Simulation summary

- C$_{10}$H$_{20}$O$_{2}$ (space group P2$_{1}$, monoclinic): r2SCAN+rVV10 effective electron mass at 7° to the c direction 1.2 m0, m$_{e}$* at 7° from the (100) plane normal 3.0 m0, b-axis electron effective mass 5.0 m0
- Cr$_{3}$Zn$_{2}$O$_{8}$ (space group P$\bar{1}$, triclinic): r2SCAN+U effective electron mass at 18° to the [1$\bar{1}$0] direction 2.4 m0, effective electron mass at 15° to the c direction 3.1 m0, effective electron mass at 14° to the [11$\bar{1}$] direction 13 m0
- ordered LiI$_{0.5}$Br$_{0.25}$Cl$_{0.25}$ (space group Pmn2$_{1}$, orthorhombic): r2SCAN+rVV10 m$_{e}$* along c 0.39 m0, b-axis electron effective mass 0.41 m0, electron mass parallel to the a-axis 0.47 m0
- ordered UOI$_{0.5}$Br$_{0.5}$ (space group P4mm, tetragonal): r2SCAN+rVV10 electron mass m* in the basal (ab) plane 3.4 m0, m$_{e}$* along c 6.6 m0